DFT results

r2SCAN meta-GGA gives SrMo6Se4S4 [P1] a states at the Fermi level of 0.20 per eV per atom.